Formula & Symmetry & Theory & Result \\
\hline
half-Heusler PbPtHf & F-43m & r2SCAN & volume of the unit cell (12 atoms) 265.6 Å³ \\
Ca2BaI6 & P-31m & r2SCAN+rVV10 & volume of the unit cell 403.7 Å³; number of formula units Z 1 \\
IrGe & P213 & HSE06 & conventional cell volume (8 atoms) 114.6 Å³ \\
Ga3As2Sb & I-4m2 & MS2 & conventional cell volume 297.3 Å³; number of atoms in the cell 12 \\
GaAlTi10 & C2/m & PET-OMat-S (machine-learned potential) & unit cell volume 404.5 Å³; number of formula units Z 2 \\
NaRh2H7 & I4/mmm & r2SCAN & volume of the conventional unit cell (20 atoms) 171.6 Å³ \\
Th2TeSe3 & Pmn21 & r2SCAN+rVV10 & conventional cell volume 320.6 Å³; number of atoms in the cell 12 \\
AuPd2Zr & I4/mmm & AM05 & unit-cell volume 130.1 Å³; number of formula units Z 2 \\
ScAlN2 & C2/m & r2SCAN+D3(BJ) & conventional cell volume 234.7 Å³; number of formula units Z 6; volume per atom 9.778 Å³ \\
ZrHfSr2O6 & P4/mcc & PBEsol & conventional cell volume 271.8 Å³; number of formula units Z 2 \\
Ti5Ge3 & P63/mcm & LDA & unit cell volume (Z = 2) 243.5 Å³ \\
TiSiO4 (titanium orthosilicate) & I-4 & SevenNet-0 (machine-learned potential) & volume of the conventional unit cell 250.7 Å³; number of atoms in the cell 12; volume per atom 20.89 Å³ \\